Crystal  Space group  Method  Mo 4d orbital occupancy per atom  Normalized first moment of the occupied Mo 4d projected density of states about E<sub>F</sub> [eV]  Ni 3d orbital occupancy per atom  Normalized first moment of the occupied Ni 3d projected density of states about E<sub>F</sub> [eV]  Ir 5d orbital occupancy per atom  Normalized first moment of the occupied Ir 5d projected density of states about E<sub>F</sub> [eV]
Mo<sub>6</sub>Ni<sub>3</sub>IrN<sub>2</sub>  P2<sub>1</sub>  r2SCAN  5.0  -3.06  8.8  -1.95  7.9  -3.49